V6FeAl (Pm-3) by DFT-r2SCAN => energy above hull 49 meV/atom, cohesive energy 4.67 eV/atom, states at Fermi level 0.62 per eV per atom, unenhanced Sommerfeld coefficient 11.60 mJ/(mol K²), density 6.17 g/cm³
La$_{4}$As$_{2}$PS (P2/m) by r²SCAN+rVV10 => energy above hull 7 meV/atom, cohesive energy 5.73 eV/atom, states at Fermi level 0.25 per eV per atom, unenhanced Sommerfeld coefficient 4.72 mJ/(mol K²), density 5.71 g/cm³
Ca$_{2}$O$_{2}$Br$_{3}$ (C2/m) by r²SCAN+rVV10 => vibrational entropy (50 K) 37.1 J/(mol K), vibrational entropy (100 K) 100.1 J/(mol K), vibrational entropy (200 K) 192.5 J/(mol K), vibrational entropy (298 K) 253.4 J/(mol K), vibrational entropy (600 K) 367.5 J/(mol K), vibrational entropy (1000 K) 455.0 J/(mol K)
GaCo$_{4}$Y$_{4}$ (C2/m) by r²SCAN+DMFT at 600 K with a fixed double counting => magnetic ions' share of the states at the poorer edge of the gap by DMFT, taken as 0 if there is no gap or a wide band sets it 0.00 %, electronic heat capacity coefficient by DMFT 34.2 mJ/(mol K²)
Sc6Si2TeSe3 (C2/m) by DFT-r2SCAN => energy above hull 33 meV/atom, cohesive energy 5.04 eV/atom, states at Fermi level 0.33 per eV per atom, unenhanced Sommerfeld coefficient 9.5 mJ/(mol K²), density 4.46 g/cm³, formation energy with spin-orbit coupling -1.424 eV/atom
CsNiS2 (Immm) by PBEsol+DMFT => electronic heat capacity coefficient γ 2.304 mJ/(mol K²)
HgCu$_{2}$SiSe$_{2}$S$_{2}$ (Fmm2) by DFT-r2SCAN => vibrational entropy (50 K) 48.0 J/(mol K), vibrational entropy (100 K) 112.0 J/(mol K), vibrational entropy (200 K) 212.8 J/(mol K), vibrational entropy (298 K) 283.2 J/(mol K), vibrational entropy (600 K) 416.0 J/(mol K), vibrational entropy (1000 K) 516.0 J/(mol K)
Cr$_{4}$MnAgSe$_{8}$ (F-43m) by DFT-r2SCAN => energy above hull 0.0 meV/atom, cohesive energy 3.66 eV/atom, states at Fermi level 0.27 per eV per atom, unenhanced Sommerfeld coefficient 8.8 mJ/(mol K²), density 5.49 g/cm³
UK$_{2}$Cs$_{3}$O$_{6}$ (C2/m) by DFT-r2SCAN => energy above hull 59 meV/atom, cohesive energy 4.36 eV/atom, states at Fermi level 0.30 per eV per atom, unenhanced Sommerfeld coefficient 8.4 mJ/(mol K²), density 5.29 g/cm³, formation energy with spin-orbit coupling -2.212 eV/atom
Fe$_{6}$SrSb (P-1) by PET-OMat, harmonic, on a structure that the potential relaxed and DFT didn't => ratio of the lowest phonon gap's upper edge to its lower (1 if there is no gap) by a learned potential 1, zero-point energy by a learned potential 34.2 meV per atom, vibrational entropy at 298 K by a learned potential 252.0 J/(mol K)
titanium arsenide (TiAs) (P-6m2), -2% biaxial strain in the (0001) plane by PBEsol+DMFT => electronic heat capacity coefficient γ 10.162 mJ/(mol K²)
Cu6TiNbSe8 (P-42m) by DFT-r2SCAN => energy above hull 2 meV/atom, cohesive energy 4.04 eV/atom, states at Fermi level 0.65 per eV per atom, unenhanced Sommerfeld coefficient 24.6 mJ/(mol K²), density 5.30 g/cm³
Al$_{2}$Cu$_{4}$Ba$_{3}$ (C2/m) by DFT-r2SCAN => energy above hull 44 meV/atom, cohesive energy 3.36 eV/atom, states at Fermi level 0.62 per eV per atom, unenhanced Sommerfeld coefficient 13.14 mJ/(mol K²), density 5.09 g/cm³
MnSbSe$_{2}$ (P2$_{1}$/m) by r²SCAN+rVV10 => energy above hull 87 meV/atom, cohesive energy 3.42 eV/atom, states at Fermi level 0.31 per eV per atom, unenhanced Sommerfeld coefficient 2.92 mJ/(mol K²), density 5.60 g/cm³, formation energy with spin-orbit coupling -0.498 eV/atom
GaY$_{4}$CTe (Cmcm) by DFT-r2SCAN => energy above hull 100 meV/atom, cohesive energy 4.97 eV/atom, states at Fermi level 0.56 per eV per atom, unenhanced Sommerfeld coefficient 9.17 mJ/(mol K²), density 5.37 g/cm³, formation energy with spin-orbit coupling -0.792 eV/atom
GaCa$_{3}$Sb$_{3}$ (Pnma) by r²SCAN+rVV10 => energy above hull 2 meV/atom, cohesive energy 3.57 eV/atom, states at Fermi level 0.008 per eV per atom, unenhanced Sommerfeld coefficient 0.133 mJ/(mol K²), density 4.52 g/cm³, formation energy with spin-orbit coupling -0.991 eV/atom
NiAc$_{2}$O$_{4}$ (I4/mmm) by r²SCAN+U => vibrational entropy (50 K) 21.0 J/(mol K), vibrational entropy (100 K) 62.3 J/(mol K), vibrational entropy (200 K) 135.8 J/(mol K), vibrational entropy (298 K) 191.8 J/(mol K), vibrational entropy (600 K) 303.8 J/(mol K), vibrational entropy (1000 K) 390.6 J/(mol K)
Ga$_{16}$Co$_{3}$Ho$_{4}$ (P4/mmm) by DFT-r2SCAN => energy above hull 0.0 meV/atom, states at Fermi level 0.16 per eV per atom, unenhanced Sommerfeld coefficient 9.0 mJ/(mol K²), density 8.35 g/cm³
Sc6Co2Ge (Immm) by DFT-r2SCAN => energy above hull 42 meV/atom, cohesive energy 4.53 eV/atom, states at Fermi level 0.47 per eV per atom, unenhanced Sommerfeld coefficient 9.90 mJ/(mol K²), density 4.42 g/cm³
Zn$_{8}$Cu$_{4}$Ti (I4/mmm) by DFT-r2SCAN => energy above hull 41 meV/atom, cohesive energy 2.59 eV/atom, states at Fermi level 0.37 per eV per atom, unenhanced Sommerfeld coefficient 11.3 mJ/(mol K²), density 7.80 g/cm³
Ga$_{2}$PdRh (C2/m) by DFT-r2SCAN => energy above hull 45 meV/atom, cohesive energy 4.45 eV/atom, states at Fermi level 0.34 per eV per atom, unenhanced Sommerfeld coefficient 3.20 mJ/(mol K²), density 10.27 g/cm³
TaTi$_{7}$N$_{8}$ (Fm-3m) by DFT-r2SCAN => energy above hull 30 meV/atom, cohesive energy 6.78 eV/atom, states at Fermi level 0.39 per eV per atom, unenhanced Sommerfeld coefficient 14.9 mJ/(mol K²), density 6.76 g/cm³, formation energy with spin-orbit coupling -1.839 eV/atom
RhCo5Ir3 (Imm2) by PBEsol+DMFT => electronic heat capacity coefficient γ 45.549 mJ/(mol K²)
Y6PdSb2 (P-62m) by r²SCAN+rVV10 => energy above hull 0.0 meV/atom, cohesive energy 4.88 eV/atom, states at Fermi level 0.62 per eV per atom, unenhanced Sommerfeld coefficient 13.14 mJ/(mol K²), density 5.95 g/cm³, formation energy with spin-orbit coupling -0.868 eV/atom
Mg8PdZn2 (C2/m) by DFT-r2SCAN => energy above hull 31 meV/atom, cohesive energy 2.06 eV/atom, states at Fermi level 0.27 per eV per atom, unenhanced Sommerfeld coefficient 7.0 mJ/(mol K²), density 3.36 g/cm³
PtAg7 (Fm-3m) by DFT-r2SCAN => energy above hull 0.0 meV/atom, cohesive energy 3.25 eV/atom, states at Fermi level 0.21 per eV per atom, unenhanced Sommerfeld coefficient 4.00 mJ/(mol K²), density 11.67 g/cm³, formation energy with spin-orbit coupling -0.019 eV/atom
AlY$_{6}$Te$_{5}$ (C2/m) by r²SCAN+rVV10 => energy above hull 0.0 meV/atom, cohesive energy 4.94 eV/atom, states at Fermi level 0.43 per eV per atom, unenhanced Sommerfeld coefficient 12.2 mJ/(mol K²), density 5.73 g/cm³, formation energy with spin-orbit coupling -1.406 eV/atom
AlHg$_{2}$CuS$_{4}$ (I-4) by first-order quasi-harmonic phonons in HSE06 (with r²SCAN's k-mesh correction) => mean linear thermal expansion at 300 K by HSE06 8.5 10⁻⁶/K, mean linear thermal expansion from 300 to 1000 K by HSE06 9.3 10⁻⁶/K, mean Grüneisen parameter at 300 K by HSE06 1.007, thermal pressure coefficient at 300 K by HSE06 1.71 MPa/K, Reuss bulk modulus at 300 K by HSE06 65.8 GPa, heat capacity at constant pressure at 300 K by HSE06 182.4 J/(mol K)
quadruple perovskite Mn$_{4}$Cu$_{3}$TmO$_{12}$ (Im-3) by r²SCAN+U => energy above hull 12 meV/atom, states at Fermi level 0.14 per eV per atom, unenhanced Sommerfeld coefficient 6.8 mJ/(mol K²), density 6.75 g/cm³, net moment without 4f moments 10.00 μB per formula unit
La2SiO5 (P21/c) by r²SCAN, quasi-harmonic to first order, at constant pressure, with the electrons' part, if any => heat capacity at constant pressure at 300 K by r2SCAN 150.4 J/(mol K)
B20 iron monosilicide (FeSi), -4.5% biaxial strain in the (110) plane by PBEsol+DMFT => electronic heat capacity coefficient γ 3.866 mJ/(mol K²) [expt.: FeSi (cubic, P213): Sommerfeld coefficient 5.1 mJ/(mol K²) (linear term below 0.1 K, from defect-induced carriers)]
Al$_{5}$Rh (P4/mmm) by PBEsol+DMFT => electronic heat capacity coefficient γ 4.980 mJ/(mol K²)